LDA predicts that B3P2Bi in P3m1 has a unit cell volume (Z = 2) of 169.0 Å³.